CoPd in P-3m1 by PBEsol+DMFT -> Sommerfeld coefficient γ 41.26 mJ/(mol K²)
TeO$_{3}$ (tellurium trioxide) in R$\bar{3}$c, at 2 gigapascals by r²SCAN -> S at 298.15 K 60.12 J/(mol K) [experimental value: TeO3 (R-3c) at ambient pressure: standard entropy 63.48 J/(mol K) (298 K)]
Mn2AlB2 MAB phase in Cmmm, +2% uniaxial strain along [001] by PBEsol+DMFT -> Sommerfeld coefficient γ 24.995 mJ/(mol K²)
Zn$_{2}$AlO$_{2}$N in Cc by r²SCAN, harmonic -> upper-to-lower edge frequency ratio of the lowest phonon band gap (r2SCAN, 1 if no gap) 1.09, r2SCAN-calculated energy of zero-point motion 73.0 meV/atom, lattice vibrational entropy (r2SCAN, T = 298 K) 106.8 J/(mol K)